Computed values

tetragonal La2Sn (I4/mcm, tetragonal) was studied in r2SCAN+rVV10, where its electric field gradient Vzz at the La site equals 12.80 10²¹ V/m², its EFG asymmetry parameter η at La equals 0.71 and its highest zero-field ¹³⁹La quadrupole resonance frequency equals 12.92 MHz.